Task: estimate the AK13 result for InB<sub>3</sub>N<sub>2</sub>P<sub>2</sub> (Pmm2) (+3% biaxial (010) strain at constant perpendicular cell length).
Answer: reflectivity R(λ = 589 nm) 29.17 %, refractive index at 589 nm 2.727, 589 nm extinction coefficient 1.228, refractive index at 193 nm 2.961 and 193 nm extinction coefficient 0.868

Q: What does DFT-PBEsol give for Hf<sub>2</sub>TaWSi<sub>2</sub> (P2<sub>1</sub>/m) (4/4 SL)?
A: The reflectivity R(λ = 589 nm) is 50.57 %, the refractive index at 589 nm is 3.466, the 589 nm extinction coefficient is 2.847, the refractive index at 193 nm is 2.049 and the 193 nm extinction coefficient is 2.048.